Calculated properties

Task: estimate the SevenNet-0 (machine-learned potential) result for Pd4Pt2AlIn (I4/mmm, tetragonal).
Answer: unit cell volume 253.3 Å³, number of atoms in the cell 16 and volume per atom 15.83 Å³

Q: What does MACE-MPA-0 (machine-learned potential) give for BaSrHfZrO6 (F-43m, cubic)?
A: The unit cell volume is 592.6 Å³ and the number of atoms in the cell is 40.

Task: estimate the HSE06+D3 result for Tl3SbTeSe2 (P2_12_12_1, orthorhombic).
Answer: unit cell volume 833.8 Å³ and number of atoms in the cell 28

Task: estimate the r²SCAN+SOC result for TaZn2 (Fd-3m, cubic).
Answer: unit cell volume (24 atoms) 348.6 Å³

Task: estimate the PBEsol result for AlIn (P4/mmm, tetragonal).
Answer: unit cell volume 42.41 Å³ and number of formula units Z 1

Task: estimate the PBEsol result for yttrium tantalate (P-4m2, tetragonal).
Answer: unit cell volume 67.22 Å³, number of atoms in the cell 6 and volume per atom 11.20 Å³

Task: estimate the HSE06 result for Pt3AlNi4 (Pmm2, orthorhombic) (remark: doubtful).
Answer: unit cell volume (Z = 1) 106.5 Å³ and volume per atom 13.31 Å³

Task: estimate the PET-OMat-S (machine-learned potential) result for Co3AgAl4 (Im-3m).
Answer: unit cell volume (Z = 2) 205.0 Å³

Task: estimate the r²SCAN result for NbMoCu (P4/nmm, tetragonal).
Answer: unit cell volume 91.17 Å³, number of atoms in the cell 6 and volume per atom 15.19 Å³

Q: What does r²SCAN+rVV10 give for LiSr2Cu3Se4 (Pmn21)?
A: The unit cell volume (Z = 2) is 406.8 Å³.

Task: estimate the r²SCAN result for ZnGaAlSe4 (I-4, tetragonal).
Answer: unit cell volume 338.5 Å³ and number of atoms in the cell 14

Task: estimate the LDA result for TaC2 (P6/mmm, hexagonal).
Answer: unit cell volume 26.03 Å³, number of atoms in the cell 3 and volume per atom 8.676 Å³

Task: estimate the PET-OMAD-S (machine-learned potential) result for hcp Mg (P63/mmc).
Answer: unit cell volume 44.82 Å³ and number of atoms in the cell 2

Q: What does HSE06 give for Y2Zn2Al4SiGe (Amm2, orthorhombic)?
A: The unit cell volume is 368.6 Å³ and the number of formula units Z is 2.

Q: What does PET-MAD-S 1.6 (machine-learned potential) give for NbWCN (P3m1, trigonal)?
A: The unit cell volume is 86.72 Å³, the number of formula units Z is 2 and the volume per atom is 10.84 Å³.

Task: estimate the r²SCAN result for Ba3RuP3 (Cmce).
Answer: unit cell volume (56 atoms) 1667 Å³ and volume per atom 29.76 Å³